Calculated properties

At the r²SCAN level, MoPt3 (P4/mmm) shows a distance between the nearest molybdenum and platinum atoms of 2.74 Å and a shortest Pt–Pt bond length of 2.75 Å. According to r²SCAN, Cu6SnWSe8 (F-43m, No. 216) has an E_f of -0.37 eV per atom. At the r²SCAN level, SrAg5Al7 (Imm2) shows a Drude plasma frequency of 4.73 eV, a √⟨v_F²⟩ of 8.32 ×10⁵ m/s, a ρλ of 18.9 ×10⁻¹⁶ Ω m², a minimum plasma frequency of 4.44 eV, a largest principal plasma frequency of 5.15 eV and a resistivity–mean free path product along the best axis of 16.3 ×10⁻¹⁶ Ω m². According to r2SCAN+rVV10, Rb2K3BaBr6 (C2/m) has a Rb 4p electron count per atom (filled states) of 6.0, a rubidium 4p band centre (filled states only, Fermi level at zero) of -14.15 eV, a K 3p electron count per atom (filled states) of 5.8, a potassium 3p band centre (filled states only, Fermi level at zero) of -16.83 eV, a Ba 5p electron count per atom (filled states) of 5.8 and a barium 5p band centre (filled states only, Fermi level at zero) of -15.80 eV.